{"compound": "MgHfN₂", "space_group": "#166", "method": "r2SCAN", "n-type DOS effective mass [mₑ]": 0.98, "conduction-band effective DOS at room temperature [cm^-3]": 2.4e+19, "energy separation to the next conduction band [eV]": 4.67, "hole eff. mass [mₑ]": 0.80, "hole DOS mass mdh [mₑ]": 1.7, "valence band effective density of states Nv at room temperature [cm^-3]": 5.4e+19}
{"compound": "CrNbVO₆", "space_group": "#102", "method": "r2SCAN+U", "n-type DOS effective mass [mₑ]": 2.4, "conduction-band effective DOS at room temperature [cm^-3]": 9.1e+19, "splitting between the lowest CB and the next like-spin CB [eV]": 0.33, "ΔE from CBM to opposite-spin CBM [eV]": 0.84, "hole eff. mass [mₑ]": 3.4, "hole DOS mass mdh [mₑ]": 8.4}
{"compound": "La₂Mn₂O₃Se₂", "space_group": "#139", "method": "r2SCAN", "n-type DOS effective mass [mₑ]": 1.1, "conduction-band effective DOS at room temperature [cm^-3]": 3e+19, "splitting between the lowest CB and the next like-spin CB [eV]": 0.00, "hole eff. mass [mₑ]": 2.4, "hole DOS mass mdh [mₑ]": 5.7, "valence band effective density of states Nv at room temperature [cm^-3]": 3.4e+20}
{"compound": "K₃Dy₂ErO₆", "space_group": "#12", "method": "r2SCAN", "n-type DOS effective mass [mₑ]": 1.5, "conduction-band effective DOS at room temperature [cm^-3]": 4.5e+19, "energy separation to the next conduction band [eV]": 0.76}